Computed values

[r2SCAN] P in place of Si at the interface of TiSi(001) on Si(111), 1.95×10¹⁴ per cm² (remark: an idealized interface; this method failed its lab check): ΔΦBn (doped − undoped) = -0.09 eV